cubic FeIr$_{7}$ [No. 225] | DFT (PBEsol) | largest phonon-limited transport spin polarisation along any direction 0.00 % | magnitude of the average transport spin polarization (electron–phonon scattering only) 0.00 % | phonon-limited electrical resistivity at room temperature in the lowest-resistivity direction 10.92 micro-ohm cm